{"formula": "tetragonal Mg2ScCu3", "sg": "#123", "xc": "HSE", "unit-cell volume [Å³]": 98.69, "number of atoms in the cell": 6}
{"formula": "trigonal In3AlN3P", "sg": "#156", "xc": "GGA-PBEsol", "cell volume V [Å³]": 129.8, "number of formula units Z": 1}
{"formula": "trigonal Ba2As", "sg": "#164", "xc": "r²SCAN", "unit cell volume [Å³]": 162.2, "number of formula units Z": 1, "volume per atom [Å³]": 54.06}
{"formula": "tetragonal TiAu4", "sg": "#87", "xc": "r²SCAN", "unit cell volume [Å³]": 169.6, "number of formula units Z": 2}